Simulation summary

According to r²SCAN, AuInSSe [I2₁2₁2₁] (remark: doubtful: this method may have relaxed the cell to another structure than the given one) has a bulk modulus of 41 GPa.
According to r²SCAN+U, Tl₃PbNi₂F₉ [P3̄m1] has an electrons per atom (filled shells, Tl 6s) of 1.9, a band centre from the valence band top (filled shells, Tl 6s) of -2.23 eV, an electrons per atom (filled shells, Tl 6p) of 0.5, a band centre from the valence band top (filled shells, Tl 6p) of -3.23 eV, an electrons per atom (filled shells, Pb 6s) of 1.8 and a band centre from the valence band top (filled shells, Pb 6s) of -4.48 eV.
At the r²SCAN level, VWCN [P3m1] ([112̄0] axis strained uniaxially by +1.6%) shows a density of states within about 0.2 eV of the Fermi level of 0.185 states/eV per atom, a mean Fermi velocity of 2.822 10⁵ m/s, an energy relative to the unstrained cell of 4.371 meV/atom and a uniaxial stress, positive in tension of 9.138 GPa.
At the r²SCAN+rVV10 level, Hf3Te2 [I4/mmm] shows a thermal pressure at 300 K (a) of 2.4 MPa/K, a thermal pressure at 300 K (b) of 2.4 MPa/K and a thermal pressure at 300 K (c) of 0.90 MPa/K.
According to SCAN+rVV10, HfIrCu [Cmcm] ((010)-plane biaxial strain: -1.5%) has a calculated band gap of 0.00 eV.
At the HSE level, MnCrI₄ [C2/m] shows a sizes of the largest moments within atomic spheres (Mn) of 4.59 μB and a sizes of the largest moments within atomic spheres (Cr) of 3.71 μB.
According to r²SCAN+rVV10, InGa2AlO6 [Cm] has a volume of 10.9 Å³/atom.
According to r²SCAN+U+rVV10, CoPa₆Cl₁₅ [Im3̄m] has a field gradient Vzz (Co) of -1.94 ×10²¹ V/m², a field gradient's asymmetry (Co) of 0.00, a quadrupole coupling size (Co) of 19.7 MHz and a highest NQR line (Co) of 4.21 MHz.
According to r²SCAN, C15b AuBe₅ has a rms displacement along one axis at 298 K (Au) of 0.067 Å and a rms displacement along one axis at 298 K (Be) of 0.083 Å.
At the r²SCAN level, Y2Co3 [Cmce] shows a volume of 18.1 Å³/atom.
At the r²SCAN level, BaO₃ [Aea2] shows a density of 4.58 g/cm³, an energy above competing phases of 103 meV/atom and a cohesive energy of 4.08 eV/atom.
According to r²SCAN, Fe₂CuZn [Cmm2] has a net magnetic moment of 0.00 μB/atom.
According to r²SCAN, Ca₂MnIr₃ [R3̄m] has a sizes of spin moments (with spin-orbit coupling, Mn) of 3.60 μB.
According to GGA-PBEsol, the (100) surface of RuSn₂ [I4/mcm] (d_slab = 15.9 Å) has a calculated band gap of 0.00 eV.
At the r²SCAN level, Ca₂Ru₃RhSi₄ [P4̄m2] shows a mean Bader charge (Ca) of 1.43 e, a mean Bader charge (Ru) of -1.04 e, a mean Bader charge (Rh) of -1.09 e and a mean Bader charge (Si) of 0.34 e.
At the HSE level, LaBi3O4I4 [Amm2] shows a calculated least direct gap of 2.48 eV, a calculated band gap with spin-orbit coupling of 1.92 eV and a calculated least direct gap with spin-orbit coupling of 1.92 eV.
According to optB88-vdW, the (100) surface of tetragonal hafnia (d_slab = 3.6 Å) (remark: doubtful: it includes the strain energy of another functional's geometry) has a surface energy of 1.28 J/m2.
According to GGA-PBEsol, Pb4MgTeSe4 [I4/m] (on the lattice of Pb4CdTeSe4) has a lowest optical phonon at the zone centre (negative if imaginary) of 39.80 cm⁻¹.
According to r²SCAN + SOC, Cu₂BeGeTe₄ [I4̄] (remark: The undoped crystal's own electrons and holes change the coefficient by 10 μV/K or more up to 10¹⁹ per cm³ at 300 K, up to 10²⁰ at 600 K and up to 10²⁰ at 900 K, and the second set's often at heavier doping and lower temperature too. Those values, of which some even have their sign reversed, hang on the gap, and on giving electrons and holes the same relaxation time. r2SCAN usually makes a gap too narrow. HSE06 gives these bands a gap of 0.52 eV) has a undoped Seebeck coefficient (a, 300 K) of -41 μV/K, a undoped Seebeck coefficient (a, 600 K) of -34 μV/K, a undoped Seebeck coefficient (a, 900 K) of -20 μV/K, a undoped Seebeck coefficient (c, 300 K) of -32 μV/K, a undoped Seebeck coefficient (c, 600 K) of -15 μV/K and a undoped Seebeck coefficient (c, 900 K) of 9 μV/K.
At the r²SCAN level, CdGeN2 [Pna21] (at 600 K) shows a cubic forces at classical thermal displacements percent of harmonic of 21, a four phonon percent of heat carrying phonons scattering of 9 and a tunnelling percent of conductivity of 2.
According to HSE, a pair made of C on the Ga site and Si on the Ga site in alpha-gallium(III) nitride has a transition level above valence band (+2/+1) of 2.56 eV and a transition level below conduction band (+2/+1) of 0.63 eV.
According to r²SCAN+rVV10 with HSE06 band edges, the tetragonal AlInP₂ (100) [zincblende (110)]/monoclinic ScAl₃N₄ (010) [wurtzite (11-20)] interface has a valence offset (film less substrate) of 1.85 eV and a conduction offset (film less substrate) of -1.00 eV.
At the r²SCAN+rVV10 shifted to the HSE06 gap level, Na₂LiSb [P6₃/mmc] shows a calculated onset above band gap of 0.10 eV, an onset of direct absorption at 10 per μm of 2.40 eV, a direct absorption at 589 nm of 3.5 per μm and an efficiency of an ideal solar cell 0.5 μm thick by direct absorption of 28.4 %.
At the r²SCAN level, ZrRu₄Zn₂Ge [P4/mmm] shows a reflectance (450 nm) of 45 %, a reflectance (550 nm) of 42 %, a reflectance (633 nm) of 45 % and a reflectance (650 nm) of 46 %.